Crystal  Space group  Functional  Bulk modulus K [GPa]
LiSr2IrO6  I4/m  r2SCAN  99
Mg6RhBi2  P-62m  r2SCAN  48
TiWC2  P63/mmc  r2SCAN  333
NaNd(SO4)2  P-1  r2SCAN  66